InAlN2 (I-42d, tetragonal), hydrogen at an interstitial site (H_i) by r²SCAN with HSE06 band edges -> (+1/0) charge transition level above the VBM 2.51 eV, (+1/0) charge transition level below the CBM 0.03 eV
Cu2ZrSe2S (C2/m, monoclinic) by r2SCAN -> energy above the hull (EAH) 9 meV per atom, atomisation energy per atom 4.51 eV atom⁻¹, calculated density 5.43 g cm⁻³
AuSnSb2 (Cmmm, orthorhombic) by r²SCAN+rVV10 -> product of resistivity and electron mean free path along the least favourable axis 10.2 ×10⁻¹⁶ Ω m²
Ag2SeO4(001) covered by Ba5Nb4O15(0001) by r²SCAN+rVV10 -> interfacial work of separation 0.68 J m⁻², shortest interatomic distance across the interface 2.35 Å, interface dipole -3.48 eV